r2SCAN+U run on CaMoO3 in Cmcm finished: unit-cell volume (20 atoms) = 261.6 Å³
r2SCAN+rVV10 run on PbGe5Te6 in Cm finished: cell volume V = 687.8 Å³, number of atoms in the cell = 24